{"compound": "LiAlSe2", "space_group": "Pna21", "system": "(010) surface, 4.1 Å film", "method": "revTPSS", "surface ionization potential (IP) [eV]": 6.14}